According to r2SCAN, K1 P1 Zn1(11$\bar{2}$0) (space group P$\bar{6}$m2) (6.0 Å thick film) has a theoretical minimum direct energy gap of 1.306 eV. According to r2SCAN, Ba6 P1 Rh1 (space group R$\bar{3}$) has an EFG asymmetry parameter η at the Ba site of 0.26 and an EFG asymmetry parameter η at the Rh site of 0.00. At the r2SCAN level, F8 Nb1 Ra2 (space group Cm) shows an absolute local spin moment on Nb including SOC of 0.49 μ_B. At the r2SCAN level, the (001) surface of YPd2O4 (space group I41/a) (ending in half a plane of Pd over 2 O) shows a work function of 5.13 eV. At the r2SCAN level, the (101) surface of Cu3Al (space group I4/mmm) (ending in Cu over Cu and Al) shows a work function of 4.22 eV. At the r2SCAN and r2SCAN+rVV10 level, Mo1 O4 Zn1 (space group C2/c) shows a highest polar LO phonon frequency of 940 cm^-1. At the r2SCAN+U and HSE06 level, K2Fe2O(AsO4)2 (space group Pnma) shows a highest polar LO phonon frequency of 947 cm^-1. According to vdW-DF2, rock-salt LaS (space group Fm-3m) has a shear modulus (isotropic average) of 35.4 GPa, an E$_{iso}$ of 90.7 GPa, an isotropic Poisson's ratio of 0.283, an elastic constant C$_{11}$ of 162 GPa, an elastic constant C$_{12}$ of 23.1 GPa and an elastic constant C$_{13}$ of 23.1 GPa. According to PET-OMat-S (machine-learned potential), Cu1 In1 Sn1 (space group P4/nmm) has a θ$_D$ from the mean sound velocity of 192.5 K. At the r2SCAN+DMFT at 600 K with a fixed double counting level, YMn6Sn6 (space group P6/mmm) shows a share of the density of states projected onto magnetic ions at the poorer gap edge in dynamical mean-field theory (0 if there is no gap or a wide band sets it) of 0.00 %. According to PBEsol, Hg3 S1 Te3 Zn1 (space group R3m) has a wavenumber of the lowest-lying optical phonon at the Brillouin zone centre (negative if imaginary) of 15.12 cm^-1. At the r2SCAN+D4 level, GeSiTe3 (space group R3m) shows a theoretical E$_g$ of 0.00 eV.